Within GAM, Fe₄Pd₅ [I4/mmm] is found to have a total spin moment of 13.67 μB/formula unit.
V₂SbO₅ [I4₁/amd] was studied in PBE+U (remark: another spin order may be lower), where its total spin moment equals 3.30 μB/formula unit.
Within revPBE, chalcanthite (CuSO₄·5H₂O) (remark: it relaxed far from the starting structure) is found to have a total spin moment of 1.00 μB/formula unit.
PdMoO₄ [Pc] was studied in r2SCAN, where its total spin moment equals 0.00 μB/formula unit.